Computed values

Within DFT-r2SCAN, AsNO (space group P3₂, #145) (in the unit cell of PNO) is found to have a theoretical direct band gap of 3.614 eV.
Within DFT-PBEsol, lead pyrotantalate (Pb₂Ta₂O₇) (space group Fd3̄m, #227) (in the unit cell of Ca₂Ta₂O₇) is found to have a theoretical direct band gap of 1.526 eV.
C₁₀H₇N₃ (space group P1̄, #2) (+2.4% equibiaxial strain in (010)) was studied in HSE06+D3(BJ), where its theoretical direct band gap equals 3.193 eV.
CoCu₃C₆N₆ (space group P3̄1m, #162) was studied in RS-DDH, where its theoretical direct band gap equals 4.960 eV.
Within DFT-HSE06, Ga₅AlN₆ (space group Cmmm, #65) (+2% biaxial (001) strain at constant perpendicular cell length) is found to have a theoretical direct band gap of 2.248 eV.
Within DFT-HSE06, ScInSe₂ (space group P3̄m1, #164) (in the unit cell of ScInTe₂) is found to have a theoretical direct band gap of 2.027 eV.
Within DFT-HSE06, Mg2SnCdSe4 (space group C2/m) (+1.5% biaxial strain in the (010) plane, other dimensions held) is found to have a theoretical direct band gap of 2.119 eV, a strain energy of 4.360 meV/atom and a mean in-plane stress (negative in compression) of 2.071 GPa.
Within DFT-HSE06, AlBN2 (space group R3m) (at 3 GPa) is found to have a theoretical direct band gap of 5.431 eV.